We ran DFT (r2SCAN) on CaLi2In (space group Fm-3m) and found that its unit cell volume is 353.2 Å³ and its number of formula units Z is 4. When tetragonal ordered Sn$_{0.5}$Si$_{0.5}$As (space group I$\bar{4}$2d, tetragonal) is calculated with vdW-DF-cx, the volume of the conventional unit cell is 387.3 Å³, the number of atoms in the cell is 16 and the volume per atom is 24.21 Å³.